## trigonal RhPt2 (P-3m1, #164)
optB86b-vdW results
volume of the conventional unit cell: 44.58 Å³
number of formula units Z: 1

## cubic InNiSn (F-43m, #216)
DFT-LDA results
volume of the conventional unit cell: 224.0 Å³
number of formula units Z: 4

## KLiHgSe2 (I-4m2)
DFT (PBEsol) results
volume of the conventional unit cell (10 atoms): 251.4 Å³

## monoclinic LaY2Ga3N6 (C2, #5)
HSE06 hybrid DFT results
volume of the conventional unit cell (24 atoms): 339.4 Å³